Task: estimate the HSE06+SOC result for n-type carriers in K₅AuAs₂ (#194).
Answer: Seebeck coefficient at 900 K and a carrier concentration of 1e+18 cm⁻³ -464 μV/K, Seebeck coefficient at 900 K and a carrier concentration of 1e+19 cm⁻³ -283 μV/K and Seebeck coefficient at 900 K and a carrier concentration of 1e+20 cm⁻³ -119 μV/K

Q: What does DFT (r2SCAN) give for AcPd₂Al₅ (#71)?
A: The ΔHf is -0.73 eV atom⁻¹.

Task: estimate the DFT (r2SCAN) result for MoAs₂ (#12) (at 20 GPa).
Answer: mean density of states in a window of roughly ±0.2 eV centred on EF 0.247 states/eV per atom, GH 125.0 GPa, Hill-averaged Young's modulus 319.3 GPa, Poisson's ratio νH in the Hill approximation 0.277, polycrystalline longitudinal sound velocity 6.747 km s⁻¹ and polycrystalline shear wave velocity 3.747 km s⁻¹

Task: estimate the DFT (PBEsol) result for ZnWN2 (P63mc).
Answer: lowest zone-center optical phonon frequency (negative if imaginary) 51.05 cm^-1

Q: What does hybrid DFT (HSE06) give for the Al_Mg defect in Mg₂ZnS₃ (#9) (site 4a at 0 0.08 0) (remark: further charges may be stable)?
A: The transition level (+/-) above Ev is 3.92 eV and the transition level (+/-) below Ec is 0.18 eV.

Q: What does DFT (r2SCAN) give for Er₂Mg₃Ru (#123)?
A: The ħω_p is 4.9 eV, the root-mean-square Fermi velocity is 0.73 ×10⁶ m/s, the ħω_ln is 15 meV, the coupling-weighted RMS phonon energy is 19 meV, the λ⟨ω²⟩ is 79 meV² and the phonon energy at 50% of the integrated e-ph coupling strength λ is 18 meV.

Task: estimate the r2SCAN+rVV10 result for ordered Ba₀.₅Sr₀.₅Te (#123).
Answer: modulus of rigidity (G) 20.5 GPa, E 51.3 GPa, Poisson's ratio ν 0.25, ρ 4.95 g/cm³, B 34.3 GPa and universal anisotropy index A^U 1.3

Task: estimate the DFT (r2SCAN) result for Ga₆P₂As₃Sb (#115) (+1% biaxial strain in the (001) plane).
Answer: calculated minimum direct band gap 0.874 eV

Q: What does DFT (r2SCAN) give for Zr₂Rh₃Cu (#164)?
A: The CIE L* is 76, the a* is -1, the CIELAB b* is 2 and the CIE 1976 a,b chroma is 2.

Q: What does DFT (r2SCAN) give for Ti₃GaC₂ MAX phase?
A: The λe-ph is 0.23, the relative contribution of the three lowest phonon branches to λ is 28 %, the superconducting Tc is 0.00 K, the superconducting critical temperature Tc (anisotropic calculation) is 0.00 K, the electronic specific heat coefficient γ including electron-phonon enhancement is 4.8 mJ/(K² mol of formula units) and the spin-summed density of states at the Fermi energy is 0.28 per eV per atom.

Q: What does DFT (r2SCAN) give for Ag₃Au₆Ga (#11)?
A: The number of 4p electrons per gallium atom in filled states is 2.4 and the gallium 4p band centre (filled states only, Fermi level at zero) is -4.45 eV.

Q: What does DFT (r2SCAN) give for Nd2NiO4 (P42/ncm)?
A: The mean atomic spin moment of nickel including its induced spin density is 1.83 μ_B.

Task: estimate the r2SCAN+rVV10 shifted to the HSE06 gap result for Cs₂KP (#194).
Answer: ordinary refractive index at 589 nm 2.46 and refractive index along the c axis at 589 nm 3.24

Q: What does DFT (r2SCAN) give for CsAu(NH₃) (#15)?
A: The magnitude of CQ(N) is 3.72 MHz and the highest N NQR frequency is 2.86 MHz.

Task: estimate the r2SCAN+rVV10 result for P2₁/m Nb₂Se₃(101̄) on a Pbca HfO₂(010) substrate, fit 2.
Answer: d_min (film–substrate) 2.38 Å and interfacial dipole -0.0480 eV

Task: estimate the rMS-RPBEl result for GaBi (Pm-3m).
Answer: ΔHf 0.11 eV atom⁻¹

Q: What does r2SCAN+rVV10 give for Mg₁₀AuBi₄ (#87)?
A: The calculated fundamental gap including spin–orbit effects is 0.00 eV.

Task: estimate the DFT (r2SCAN) result for Zr₂Co₂Zn (#71).
Answer: electronic density of states at the Fermi level N(EF) 0.59 per eV per atom

Q: What does DFT (r2SCAN) give for Ta₂V₃Pt (#194)?
A: The magnitude of CQ(V) is 3.00 MHz and the highest V NQR frequency is 0.641 MHz.

Task: estimate the r2SCAN+U result for Ba₃NiRuSbO₉ (#164).
Answer: magnitude of CQ(Sb) 12.8 MHz and highest Sb NQR frequency 3.61 MHz

Task: estimate the DFT (r2SCAN) result for Hf₆N₅ (#12).
Answer: mean atoms-in-molecules (AIM) charge on Hf 1.68 e and mean atoms-in-molecules (AIM) charge on N -2.02 e

Task: estimate the DFT (r2SCAN) result for antiperovskite Mn₃PtN.
Answer: modulus of rigidity (G) 86 GPa and E 215 GPa

Task: estimate the hybrid DFT (HSE06) result for the (F_O + V_O) complex in rutile TiO₂ (#136) (remark: sensitive to the host's soft mode).
Answer: binding energy (F_O[0] + V_O[+] -> (F_O–V_O)[+], positive = bound) -0.11 eV and binding energy (F_O[0] + V_O[0] -> (F_O–V_O)[0], positive = bound) -0.11 eV

Q: What does hybrid DFT (HSE06) give for the W_Si defect in Si₃₆.₃₆N₁₈.₁₈O₄₅.₄₅ glass (remark: this method missed its lab check in oxides; a learned potential made the glass; HSE06 spreads holes too much in silica)?
A: The standard deviation over sites of the vertical charge transition level above the VBM, charge +2 to +1 is 0.76 eV, the standard deviation over sites of the vertical charge transition level above the VBM, charge +1 to 0 is 0.50 eV, the standard deviation over sites of the vertical charge transition level above the VBM, charge 0 to +1 is 0.56 eV, the standard deviation over sites of the vertical charge transition level above the VBM, charge 0 to -1 is 0.50 eV and the standard deviation over sites of the vertical charge transition level above the VBM, charge -1 to 0 is 0.77 eV.

Q: What does r2SCAN+SOC give for free holes in Hg₄BeSe₅ (#82) (remark: The undoped crystal's own electrons and holes change the coefficient by 10 μV/K or more up to 10¹⁹ per cm³ at 300 K, up to 10¹⁹ at 600 K and up to 10²⁰ at 900 K, and the second set's often at heavier doping and lower temperature too. Those values, of which some even have their sign reversed, hang on the gap, and on giving electrons and holes the same relaxation time. r2SCAN usually makes a gap too narrow. HSE06 gives these bands a gap of 0.50 eV)?
A: The largest ratio of power factor to scattering time at 300 K with a thermopower of at least 100 μV/K in magnitude is 6.3 ×10¹⁰ W/(m K² s) and the largest ratio of power factor to scattering time at 600 K with a thermopower of at least 100 μV/K in magnitude is 25 ×10¹⁰ W/(m K² s).

Q: What does DFT (r2SCAN) give for AgIn5O8 (F-43m) (at 600 K)?
A: The median free path of the heat carriers is 1.9 nm, the median velocity of the phonons responsible for heat conduction is 2.0 km s⁻¹ and the median heat-carrier lifetime is 1.2 ps.

Task: estimate the DFT (r2SCAN) result for ZrAl4C4 (P-3m1).
Answer: ħω_p 1.8 eV, root-mean-square Fermi velocity 0.36 ×10⁶ m/s, spin-summed density of states at the Fermi energy 0.11 per eV per atom, λe-ph 0.23, λtr 0.33 and λtr-weighted median phonon energy 44 meV

Q: What does r2SCAN+rVV10 give for KTl2VSe4 (I-42m)?
A: The energy above the convex hull is 4 meV per atom, the cohesive energy is 3.51 eV atom⁻¹, the ρ is 5.81 g/cm³ and the ΔHf (incl. SOC) is -0.803 eV atom⁻¹.

Q: What does r2SCAN+SOC give for K₃PO₃S (#161)?
A: The r2SCAN Eg w/ SOC is 4.34 eV.

Task: estimate the r2SCAN+rVV10 result for LiTlTcBr₆ (#163).
Answer: Bader volume averaged over Li sites 3.8 Å^3, Bader volume averaged over Tl sites 31.8 Å^3, Bader volume averaged over Tc sites 13.9 Å^3 and Bader volume averaged over Br sites 37.0 Å^3

Q: What does r2SCAN+rVV10 give for Cs₂PbPuSe₄ (#10)?
A: The Pu-site μ_spin magnitude (incl. SOC) is 4.07 μ_B.

Task: estimate the DFT (r2SCAN) result for ThInH (Cmcm).
Answer: magnitude of CQ(In) 71.9 MHz, highest In NQR frequency 11.9 MHz, EFG Vzz (H) -0.16 ×10²¹ V/m², asymmetry parameter η of the H EFG tensor 0.88, magnitude of CQ(H) 0.011 MHz and highest H NQR frequency 0.011 MHz